Crystal	Space group	System	Functional	Result
Ba6Sn2F	P21/c	-	r²SCAN	computed band gap with SOC 0.00 eV
monoclinic O5SiSrTi	C2/c	holes	HSE06 with spin–orbit coupling	Seebeck coefficient α for a doping density of 1e+18/cm³ at 300 K 701 μV/K; Seebeck coefficient α for a doping density of 1e+19/cm³ at 300 K 503 μV/K; Seebeck coefficient α for a doping density of 1e+20/cm³ at 300 K 310 μV/K; Seebeck coefficient α for a doping density of 1e+21/cm³ at 300 K 143 μV/K